Formula; Theory; Remark; Allen-Feldman thermal conductivity at 100 K [W m-1 K-1]; Allen-Feldman thermal conductivity at 150 K [W m-1 K-1]; Allen-Feldman thermal conductivity at 200 K [W m-1 K-1]; Allen-Feldman thermal conductivity at 250 K [W m-1 K-1]; Allen-Feldman thermal conductivity at 400 K [W m-1 K-1]; Allen-Feldman thermal conductivity at 500 K [W m-1 K-1]
amorphous SiN:H (55 at.% Si, 8 at.% N and 37 at.% H, 1.890 g/cm3); r2SCAN+rVV10; "a learned potential made the glass; this method failed its lab check; its conductivities tend to be low"; 0.296; 0.375; 0.423; 0.454; 0.497; 0.510